Computed values

At the Boltzmann equation in r²SCAN+U level, Sr6LaMn(BO3)6 (space group P-1) shows a share of the lattice thermal conductivity that is tunnelling between modes at 300 K by the Boltzmann equation in r2SCAN+U of 31.66 % and a mean width of the phonons, as a share of their frequency, at 300 K by the Boltzmann equation in r2SCAN+U of 3.80 %.

According to SevenNet-0 (machine-learned potential), CaCuTeF (space group P4/nmm) (biaxial ε_∥ = -1.5%, (001) plane) has a lowest optical phonon at the zone centre (negative if imaginary) of 40.28 cm⁻¹.